DFT results

compound, symmetry, method, states at the Fermi level [per eV per atom]
Ag₄SnSe₄ (silver tin selenide), Cmcm, r2SCAN+rVV10, 0.010
SrIr₂Ge₂ (strontium iridium germanide), I4/mmm, DFT-r2SCAN, 0.23
RhHf3S6, R-3, DFT-r2SCAN, 0.32
gamma-phase Ni₂Zn₁₁, -, DFT-r2SCAN, 0.13
Cu2SeS, P-4m2, DFT-r2SCAN, 0.82
Y-Au-In compound Y₃Au₂In₂, Cmmm, DFT-r2SCAN, 0.56
Mg₂FeCoGe₂ (magnesium iron cobalt germanide), Ibam, DFT-r2SCAN, 0.26
Co2VSi, P4/mmm, DFT-r2SCAN, 0.45
Mo-Ni-Pt compound MoNi₅Pt₆, Immm, DFT-r2SCAN, 0.70
Mg-Pd-Au compound Mg₂Pd₅Au, Pbam, DFT-r2SCAN, 0.73
Zr3Pd2, P4/mbm, DFT-r2SCAN, 0.89
Ti2FeP, P21/m, DFT-r2SCAN, 0.56
Hf₈CN₄, R-3m, DFT-r2SCAN, 0.45
Zr-Zn-Bi compound Zr₅Zn₂Bi, I4/mcm, DFT-r2SCAN, 0.63
V-Rh-Pt compound V₃Rh₃Pt₂, Pmmm, DFT-r2SCAN, 0.79
Mn₄ZnAlC₂ (manganese zinc aluminum carbide), P-6m2, DFT-r2SCAN, 0.37
Sc₄GeTe₄, C2/m, r2SCAN+rVV10, 0.090
Ta₄NiGe (tantalum nickel germanide), I422, DFT-r2SCAN, 0.47
A15 V3Au, Pm-3n, DFT-r2SCAN, 1.23
Zr3Rh2PdZn3, P-62m, DFT-r2SCAN, 0.63
TbIrGe₂ (terbium iridium germanide), Immm, DFT-r2SCAN, 0.29
Ba2Au3SnSb4, P-4m2, r2SCAN+rVV10, 0.26
Sr-Cu-Ga-Al compound SrCu₂GaAl₂, Cmcm, DFT-r2SCAN, 0.17
Nb6MoRu5, Immm, DFT-r2SCAN, 0.88
BaCoRuP₂ (barium cobalt ruthenium phosphide), I-4m2, DFT-r2SCAN, 0.32
Ba-Ag-Al compound Ba₂AgAl, P2₁/m, DFT-r2SCAN, 0.48
Ca8Au2Bi, C2/m, DFT-r2SCAN, 0.54
Ba-Co-Al compound BaCo₂Al₉, P6/mmm, DFT-r2SCAN, 0.13
La-Cu-Al compound La₂Cu₅Al₁₂, R-3m, DFT-r2SCAN, 0.39
Sc-Co-Ga compound Sc₄Co₄Ga, C2/m, DFT-r2SCAN, 0.69
CsCr₅Te₈ (cesium chromium telluride), C2/m, r2SCAN+rVV10, 0.21
YPt₂Ge₂ (yttrium platinum germanide), P4/nmm, DFT-r2SCAN, 0.50